Computed values

According to HSE06+D3, As2 Cd4 I3 in Pa-3 has a theoretical energy gap of 2.3 eV. According to DFT (r2SCAN), a (130)-oriented surface of O6 Sc4 Y1 in Cmcm has a work function of 2.4 eV. At the r2SCAN+rVV10 level, the Cu(111)/single-layer α-In2Se3 (tetrahedral In down) contact shows an ideal work of separation (unrelaxed) of 0.646 J m⁻², an out-of-plane spacing between the 2D layer and the electrode of 2.47 Å, a WF of the contact of 5.06 eV and a sheet-induced vacuum level shift of 0.571 eV. According to Boltzmann equation in PET-MAD, on a structure that the potential relaxed and DFT didn't, Zr3Ni3InGeBi in Cm (temperature: 300) has a wave-like tunneling fraction of κL at 300 K from the Boltzmann transport equation with a machine learning potential of 2.12 %, a Γ_4ph/Γ_total of heat-carrying modes (300 K, BTE, ML potential) of 2.7 %, a phonon mean free path at which the normalized cumulative κL reaches 0.5 (BTE with an MLFF, T = 300 K) of 51.8 nm, a κ_lat (a axis, 300 K, MLIP-BTE) of 6.10 W m⁻¹ K⁻¹, a BTE-calculated LTC along the b axis at 300 K using a machine-learning force field (MLFF) of 6.19 W m⁻¹ K⁻¹ and a lattice thermal conductivity along the c axis at 300 K (BTE, MLIP) of 7.64 W m⁻¹ K⁻¹. According to DFT (r2SCAN), H3 N1 Na1 O3 P1 in P6_3 has a dimensionless Fröhlich coupling strength for electrons of 2.40, an electron polaron stabilization energy of 170 meV, an electron polaron mass of 0.82 m0, an αh of 11.8 and an average LO phonon energy of 68 meV. At the DFT (r2SCAN) level, O6 Pb4 Ti1 in Cc shows an average Bader charge of Pb of 1.31 e, an average Bader charge of Ti of 2.18 e and an average Bader charge of O of -1.24 e. At the r2SCAN+rVV10 level, C8H8Cl3N3O4S2 in P-1 shows a me* (7° from [101]) of 6.0 m0 and an effective mass of electrons (7° from the normal to the a–c plane) of 36 m0. At the DFT (r2SCAN) level, B2 P1 Ru5 Zr2 in P4/mbm shows an imaginary dielectric function ε2 (interband only) at 0.5 eV of 18, an imaginary dielectric function ε2 (interband only) at 0.75 eV of 12, an imaginary dielectric function ε2 (interband only) at 1 eV of 14, an imaginary dielectric function ε2 (interband only) at 1.25 eV of 12, an imaginary dielectric function ε2 (interband only) at 1.5 eV of 17 and an imaginary dielectric function ε2 (interband only) at 2 eV of 25. According to PBEsol + SOC, P1 Pt5 Zn1 in P4/mmm has a critical temperature Tc (Coulomb pseudopotential μ* = 0.10) of 0.00 K and a critical temperature Tc (Coulomb pseudopotential μ* = 0.16) of 0.00 K. At the mBEEF level, Ti2C in P-3m1 shows a density of states within about 0.4 eV of the Fermi energy of 0.784 states/eV per atom. According to hybrid DFT (HSE06), NaCl-type TbBi has a 300 K thermoelectric power (TEP) without doping of -5 uV/K, a 600 K thermoelectric power (TEP) without doping of -9 uV/K and a 900 K thermoelectric power (TEP) without doping of -13 uV/K. According to r2SCAN+U, Br6 K1 Na1 Np1 in P-31c has an E_VBM − E_VBM(opposite spin) of 0.26 eV and a CBM offset between the two spin channels of 0.81 eV. According to r2SCAN+rVV10, Cl4 Cs1 Sb1 in C2/m has a Vzz at the Cs nucleus of 3.63 ×10²¹ V/m², a Cs quadrupolar asymmetry parameter ηQ of 0.34, a Cs quadrupolar coupling magnitude of 0.301 MHz, a highest ν_NQR(Cs) of 0.064 MHz, a Vzz at the Sb nucleus of -14.1 ×10²¹ V/m² and a Sb quadrupolar asymmetry parameter ηQ of 0.06. At the hybrid DFT (HSE06) level, ZnYSn2 in P4/mmm shows a compression modulus of 65 GPa. According to DFT (r2SCAN), Ge2 N2 O1 in Cmc2_1 (remark: signs depend on the cell's orientation) has a piezoelectric strain coefficient d15 of 7.5 pC/N, a piezoelectric strain coefficient d24 of 1.0 pC/N, a piezoelectric strain coefficient d31 of 0.9 pC/N, a piezoelectric strain coefficient d32 of -0.9 pC/N and a piezoelectric strain coefficient d33 of -1.4 pC/N. At the DFT (r2SCAN) level, Cd1 La5 Si2 in I4/mcm shows a theoretical energy gap of 0.0 eV.